{"compound": "Hf₉Cr₄Co intermetallic", "space_group": "P6₃/mmc, No. 194", "method": "DFT-PBE", "cell volume [Å³]": 508.8, "number of formula units Z": 2}
{"compound": "Ta₂W₃CrC₆ (tantalum tungsten chromium carbide)", "space_group": "Cm, No. 8", "method": "PET-OMat-S (machine-learned potential)", "cell volume (24 atoms) [Å³]": 252.4}
{"compound": "RbMgSb", "space_group": "P-6m2", "method": "r²SCAN+rVV10", "cell volume (3 atoms) [Å³]": 112.3, "volume per atom [Å³]": 37.43}
{"compound": "Ti₅S₄ (titanium sulfide)", "space_group": "I4/m, No. 87", "method": "DFT-PBEsol", "cell volume [Å³]": 286.0, "number of formula units Z": 2, "volume per atom [Å³]": 15.89}
{"compound": "Dy₁₅Mg₂I₁₅Cl₃₂", "space_group": "P1, No. 1", "method": "optB86b-vdW", "cell volume [Å³]": 2143, "number of formula units Z": 1}
{"compound": "SiSn", "space_group": "P3m1, No. 156", "method": "DFT-PBE", "cell volume [Å³]": 168.2, "number of formula units Z": 3, "volume per atom [Å³]": 28.04}
{"compound": "Rb₂TeBr₂Cl₄", "space_group": "I4/m, No. 87", "method": "r²SCAN+rVV10", "cell volume (18 atoms) [Å³]": 555.8}
{"compound": "Ag₁₂Sn₃Sb (silver tin antimonide)", "space_group": "Pmm2, No. 25", "method": "MACE-MPA-0 (machine-learned potential)", "cell volume [Å³]": 313.9, "number of atoms in the cell": 16}
{"compound": "In2PN", "space_group": "P3m1", "method": "DFT-PBEsol", "cell volume [Å³]": 240.2, "number of formula units Z": 3}
{"compound": "SrCu2Te2", "space_group": "P-3m1", "method": "r²SCAN+rVV10", "cell volume (5 atoms) [Å³]": 125.5}
{"compound": "Ti3InN", "space_group": "Pm-3m", "method": "DFT-r2SCAN", "cell volume (Z = 1) [Å³]": 73.80, "volume per atom [Å³]": 14.76}
{"compound": "InAlAsSb", "space_group": "P3m1", "method": "MACE-MPA-0 (machine-learned potential)", "cell volume [Å³]": 118.7, "number of formula units Z": 1}